At the r2SCAN+rVV10 level, Ba3AlS4Cl (Pnma, No. 62) (T/K = 300) shows a phonon frequency below which 50% of the heat is carried of 32 cm⁻¹ and a phonon frequency below which 90% of the heat is carried of 92 cm⁻¹. According to DFT-r2SCAN, spinel magnesium gallium oxide (T/K = 300) has a phonon frequency below which 50% of the heat is carried of 64 cm⁻¹ and a phonon frequency below which 90% of the heat is carried of 155 cm⁻¹. According to DFT-r2SCAN, Ca2CuRh3O8 (Cm, No. 8) (T/K = 300) has a phonon frequency below which 50% of the heat is carried of 58 cm⁻¹ and a phonon frequency below which 90% of the heat is carried of 176 cm⁻¹. At the DFT-r2SCAN level, chalcopyrite BeSiAs2 (T/K = 600) shows a phonon frequency below which 50% of the heat is carried of 83 cm⁻¹ and a phonon frequency below which 90% of the heat is carried of 147 cm⁻¹. At the DFT-r2SCAN level, ZrPO4 (Cm) (at 600 K) shows a phonon frequency below which 50% of the heat is carried of 69 cm⁻¹ and a phonon frequency below which 90% of the heat is carried of 229 cm⁻¹. According to r2SCAN+rVV10, ordered In0.75Al0.25Sb (P-43m, No. 215) (T/K = 300) has a phonon frequency below which 50% of the heat is carried of 31 cm⁻¹ and a phonon frequency below which 90% of the heat is carried of 64 cm⁻¹. According to r2SCAN+rVV10, BiAsSe (Pnma, No. 62) (T/K = 300) has a phonon frequency below which 50% of the heat is carried of 41 cm⁻¹ and a phonon frequency below which 90% of the heat is carried of 170 cm⁻¹. According to DFT-r2SCAN, SrCuScSe2S (Cmcm) (at 600 K) has a phonon frequency below which 50% of the heat is carried of 54 cm⁻¹ and a phonon frequency below which 90% of the heat is carried of 155 cm⁻¹. At the DFT-r2SCAN level, La2NSeF (C2/m, No. 12) (T/K = 300) shows a phonon frequency below which 50% of the heat is carried of 48 cm⁻¹ and a phonon frequency below which 90% of the heat is carried of 146 cm⁻¹. According to DFT-r2SCAN, Al7BN8 (Cm, No. 8) (T/K = 300) has a phonon frequency below which 50% of the heat is carried of 140 cm⁻¹ and a phonon frequency below which 90% of the heat is carried of 323 cm⁻¹. According to DFT-r2SCAN, Sr3CdIrO6 (R-3c) (at 300 K) has a phonon frequency below which 50% of the heat is carried of 58 cm⁻¹ and a phonon frequency below which 90% of the heat is carried of 165 cm⁻¹. At the DFT-r2SCAN level, tristrontium tungstate (P21/c, No. 14) (T/K = 300) shows a phonon frequency below which 50% of the heat is carried of 51 cm⁻¹ and a phonon frequency below which 90% of the heat is carried of 179 cm⁻¹. According to DFT-r2SCAN, orthorhombic Sm2TiO5 (T/K = 600) has a phonon frequency below which 50% of the heat is carried of 49 cm⁻¹ and a phonon frequency below which 90% of the heat is carried of 185 cm⁻¹. At the DFT-r2SCAN level, Ca2ZrO4 (Pbam) (at 600 K) shows a phonon frequency below which 50% of the heat is carried of 93 cm⁻¹ and a phonon frequency below which 90% of the heat is carried of 278 cm⁻¹. At the DFT-r2SCAN level, MgZnNI (Pnma, No. 62) (T/K = 300) shows a phonon frequency below which 50% of the heat is carried of 47 cm⁻¹ and a phonon frequency below which 90% of the heat is carried of 316 cm⁻¹. According to DFT-r2SCAN, cadmium germanium diphosphide chalcopyrite (T/K = 300) has a phonon frequency below which 50% of the heat is carried of 38 cm⁻¹ and a phonon frequency below which 90% of the heat is carried of 84 cm⁻¹. According to DFT-r2SCAN, ordered Ga0.5Al0.5N (Pmc21, No. 26) (T/K = 600) has a phonon frequency below which 50% of the heat is carried of 101 cm⁻¹ and a phonon frequency below which 90% of the heat is carried of 271 cm⁻¹. At the r2SCAN+U level, BaSrMnO4 (I4mm, No. 107) (T/K = 600) shows a phonon frequency below which 50% of the heat is carried of 66 cm⁻¹ and a phonon frequency below which 90% of the heat is carried of 302 cm⁻¹. At the DFT-r2SCAN level, Y3BiO7 (P-1, No. 2) (T/K = 600) shows a phonon frequency below which 50% of the heat is carried of 50 cm⁻¹ and a phonon frequency below which 90% of the heat is carried of 217 cm⁻¹. According to DFT-r2SCAN, CuInMo2O8 (C2/c) (at 300 K) has a phonon frequency below which 50% of the heat is carried of 60 cm⁻¹ and a phonon frequency below which 90% of the heat is carried of 227 cm⁻¹. According to DFT-r2SCAN, Rb2Zr3OF12 (R-3m) (at 600 K) has a phonon frequency below which 50% of the heat is carried of 67 cm⁻¹ and a phonon frequency below which 90% of the heat is carried of 256 cm⁻¹. At the r2SCAN+U level, rhombohedral cobalt zirconium hexafluoride (T/K = 300) shows a phonon frequency below which 50% of the heat is carried of 65 cm⁻¹ and a phonon frequency below which 90% of the heat is carried of 208 cm⁻¹. At the r2SCAN+rVV10 level, indium(II) selenide (Pnnm, No. 58) (T/K = 600) shows a phonon frequency below which 50% of the heat is carried of 32 cm⁻¹ and a phonon frequency below which 90% of the heat is carried of 77 cm⁻¹. At the r2SCAN+U level, CrNb2O6 (C2/c, No. 15) (T/K = 600) shows a phonon frequency below which 50% of the heat is carried of 67 cm⁻¹ and a phonon frequency below which 90% of the heat is carried of 315 cm⁻¹.